| Compound | Space group | Theory | Least direct gap by evGW0 [eV] |
|---|---|---|---|
| La6Zn2O6Te2Se3 | Imm2, orthorhombic | evGW0 from r²SCAN | 3.13 |